DFT results

compound, symmetry, method, interband ε_2 at 0.5 eV, interband ε_2 at 0.75 eV, interband ε_2 at 1 eV, interband ε_2 at 1.25 eV, interband ε_2 at 1.5 eV, interband ε_2 at 2 eV
Er2Pd2Pb, P4/mbm, r2SCAN, 48, 44, 42, 25, 18, 18